WNi14Ga [P4/mmm] by r2SCAN => local magnetic moment on W -0.09 μB
InAl2P2As [P3m1] by PBEsol => softest optical mode frequency at q = 0 (negative if unstable) 53.32 cm-1
melt-quenched amorphous Ge5As21Te74 (at.%) by r2SCAN+rVV10 (remark: a learned potential made the glass; this method failed its lab check; its conductivities tend to be low) => AF thermal conductivity at 100 K 0.122 W/m-K, AF thermal conductivity at 150 K 0.126 W/m-K, AF thermal conductivity at 200 K 0.127 W/m-K, AF thermal conductivity at 250 K 0.128 W/m-K, AF thermal conductivity at 400 K 0.129 W/m-K, AF thermal conductivity at 500 K 0.129 W/m-K
bixbyite Sc2O3, Ar diffusing interstitially, neutral charge state by HSE06 => E_mig for 3D diffusion 2.58 eV
Pb3Se2S [P-3m1] by r2SCAN+rVV10 => volume 28 Å3/atom
Ag2CdGeTeSe3 [Cm] by r2SCAN+rVV10 => ΔE_hull 40 meV atom⁻¹, cohesive energy 3.08 eV/atom, ρ 5.84 g/cm^3, ΔEf with SOC -0.285 eV/atom
ordered Sc5As1.5P1.5 [P-62m] by r2SCAN => average Sc Bader charge 1.33 e, average As Bader charge -2.09 e, average P Bader charge -2.16 e
Y5CuIn4 [P4/mmm] by r2SCAN => D(EF) 0.58 per eV per atom